DFT results

Compound  Theory  Remark  Theoretical insulator gap [eV]
a-B0.6Y0.4O1.5/4H-SiC gate stack  dielectric-dependent PBE0  a learned potential made the glass  7.750
a-Al0.7Nb0.3O1.8/GaN gate stack  dielectric-dependent PBE0  a learned potential made the glass  5.992